In experiments on ZrC (Fm-3m), the C44 is 159.3 GPa (rock salt, single crystal). r²SCAN gives rock-salt zirconium carbide an elastic stiffness c33 of 473 GPa, an elastic stiffness c44 of 165 GPa and an elastic stiffness c66 of 165 GPa.

Experimentally, Al2O3 (R-3c) has a C33 of 500.8 GPa (trigonal (rhombohedral), single crystal), a C44 of 146 GPa (sapphire, 293 K) and a C66 of 167 GPa (trigonal, single crystal). B3LYP gives α-alumina (R-3c) an elastic stiffness c33 of 494 GPa, an elastic stiffness c44 of 137 GPa and an elastic stiffness c66 of 163 GPa.

Experimentally, VN (cubic, Fm-3m) has a C44 of 132 GPa (epitaxial single-crystal film on MgO(001), 2.6 um thick, SAW velocity directional variation). optB88-vdW gives cubic vanadium nitride an elastic stiffness c33 of 620 GPa, an elastic stiffness c44 of 124 GPa and an elastic stiffness c66 of 124 GPa.

GGA-PBEsol predicts that tetragonal Ag2CdSiSe4 (I-42m) has an elastic stiffness c33 of 72.51 GPa, an elastic stiffness c44 of 20.26 GPa, a ν_H of 0.378, a speed of sound (longitudinal, polycrystalline) of 3.758 km s⁻¹, an aggregate shear-wave velocity V_S of 1.663 km s⁻¹ and a Debye temperature (elastic) of 191.2 K.

GGA-PBEsol gives tetragonal Pb4CdTe5 (I4/mmm) an elastic stiffness c33 of 120.9 GPa, an elastic stiffness c44 of 13.47 GPa, a ν_H of 0.264, a speed of sound (longitudinal, polycrystalline) of 3.110 km s⁻¹, an aggregate shear-wave velocity V_S of 1.761 km s⁻¹ and a Debye temperature (elastic) of 183.2 K.

r2SCAN+rVV10 gives cubic hafnium(IV) nitride an elastic stiffness c33 of 433 GPa, an elastic stiffness c44 of 119 GPa and an elastic stiffness c66 of 119 GPa.

rVV10 gives tetragonal Ni5SbTe2 (I4/mmm) an elastic stiffness c33 of 66.68 GPa, an elastic stiffness c44 of 28.58 GPa and a ν_H of 0.279.

GGA-PBEsol gives hexagonal BaCu2Al (P6_3/mmc) an elastic stiffness c33 of 76.41 GPa, an elastic stiffness c44 of 8.90 GPa, a ν_H of 0.332, a speed of sound (longitudinal, polycrystalline) of 3.873 km s⁻¹, an aggregate shear-wave velocity V_S of 1.942 km s⁻¹ and a Debye temperature (elastic) of 230.7 K.